TiCo5 [P-62m] by PET-OMat-S (machine-learned potential) -> unit cell volume (Z = 1) 68.19 Å³, volume per atom 11.37 Å³
Ra₂SbTe₂F₃ [Aem2, #39] by r2SCAN+rVV10 -> unit cell volume (32 atoms) 907.8 Å³